Simulation summary

r2SCAN+U+rVV10 predicts that tetragonal calcium magnesium nickel oxide (CaMg$_5$Ni$_2$O$_8$) (#139) has a volume of 9.8 Å³/atom. vdW-DF2 predicts that tetragonal scandium palladium silicide (Sc$_5$PdSi$_4$) (#123) has a volume of 19.1 Å³/atom. PBEsol predicts that hexagonal tungsten arsenide (WAs$_2$) (#181) has a volume of 15.9 Å³/atom. rVV10 predicts that orthorhombic WMoNb$_2$V$_4$Se$_{16}$ (#38) has a volume of 21.6 Å³/atom.